Calculated properties

## AuIn<sub>2</sub>Te [R-3m]
r2SCAN+rVV10 results
energy above hull: 76 meV/atom
cohesive energy: 3.18 eV/atom
states at Fermi level: 0.37 per eV per atom
unenhanced Sommerfeld coefficient: 3.48 mJ/(mol K²)
density: 8.94 g/cm³
formation energy with spin-orbit coupling: -0.270 eV/atom

## HfRhIrAl [F-43m]
DFT-r2SCAN results
energy above hull: 49 meV/atom
cohesive energy: 6.69 eV/atom
states at Fermi level: 0.65 per eV per atom
unenhanced Sommerfeld coefficient: 6.16 mJ/(mol K²)
density: 13.41 g/cm³
formation energy with spin-orbit coupling: -1.058 eV/atom

## VMoGaC [P-6m2]
DFT-r2SCAN results
energy above hull: 34 meV/atom
cohesive energy: 5.56 eV/atom
states at Fermi level: 0.45 per eV per atom
unenhanced Sommerfeld coefficient: 4.28 mJ/(mol K²)
density: 7.59 g/cm³

## Y<sub>2</sub>Pd<sub>2</sub>In<sub>3</sub> [C2/m]
DFT-r2SCAN results
energy above hull: 69 meV/atom
cohesive energy: 4.14 eV/atom
states at Fermi level: 0.59 per eV per atom
unenhanced Sommerfeld coefficient: 9.73 mJ/(mol K²)
density: 7.87 g/cm³

## VRu<sub>2</sub>Ir [Ama2]
DFT-r2SCAN results
energy above hull: 26 meV/atom
cohesive energy: 6.39 eV/atom
states at Fermi level: 0.93 per eV per atom
unenhanced Sommerfeld coefficient: 8.76 mJ/(mol K²)
density: 13.63 g/cm³
formation energy with spin-orbit coupling: -0.292 eV/atom

## Sr<sub>12</sub>As<sub>5</sub>N<sub>2</sub> [C2/m]
r2SCAN+rVV10 results
energy above hull: 74 meV/atom
cohesive energy: 3.61 eV/atom
states at Fermi level: 0.22 per eV per atom
unenhanced Sommerfeld coefficient: 9.7 mJ/(mol K²)
density: 3.89 g/cm³

## RbMnTe<sub>2</sub> [I-4m2]
r2SCAN+rVV10 results
energy above hull: 138 meV/atom
cohesive energy: 3.06 eV/atom
states at Fermi level: 0.38 per eV per atom
unenhanced Sommerfeld coefficient: 3.56 mJ/(mol K²)
density: 4.76 g/cm³
formation energy with spin-orbit coupling: -0.731 eV/atom

## TaFe<sub>4</sub>Sn [F-43m]
DFT-r2SCAN results
energy above hull: 21 meV/atom
cohesive energy: 5.00 eV/atom
states at Fermi level: 0.24 per eV per atom
unenhanced Sommerfeld coefficient: 3.36 mJ/(mol K²)
density: 10.36 g/cm³
formation energy with spin-orbit coupling: -0.020 eV/atom